{"compound": "monoclinic Mg(H2PO4)2·2H2O", "space_group": "P21/c", "method": "r2SCAN+rVV10", "conventional cell volume (42 atoms) [Å³]": 366.2}
{"compound": "Ag2AuF8", "space_group": "C2/m", "method": "r²SCAN", "conventional cell volume (22 atoms) [Å³]": 319.4}
{"compound": "orthorhombic Co5Ge2Ru3Si2", "space_group": "Pmm2", "method": "GGA-PBE", "conventional cell volume (Z = 1) [Å³]": 147.8}
{"compound": "tetragonal manganese silver gold sulfide MnAg2AuS4", "space_group": "I-42m", "method": "GGA-PBEsol", "conventional cell volume (Z = 2) [Å³]": 327.0, "volume per atom [Å³]": 20.44}
{"compound": "tetragonal potassium sodium sulfide KNaS", "space_group": "P4/nmm", "method": "r2SCAN+D3(BJ)-ATM", "conventional cell volume (6 atoms) [Å³]": 151.2}
{"compound": "Heusler Pd2TiSn", "space_group": "Fm-3m", "method": "r2SCAN+rVV10", "conventional cell volume [Å³]": 261.4, "number of atoms in the cell": 16, "volume per atom [Å³]": 16.34}
{"compound": "hexagonal La-Sn compound La5Sn3", "space_group": "P63/mcm", "method": "MACE-MPA-0 (machine-learned potential)", "conventional cell volume [Å³]": 541.8, "number of atoms in the cell": 16}
{"compound": "tetragonal magnesium copper tin sulfide MgCu2SnS4", "space_group": "I-42m", "method": "GGA-PBEsol", "conventional cell volume [Å³]": 324.0, "number of formula units Z": 2, "volume per atom [Å³]": 20.25}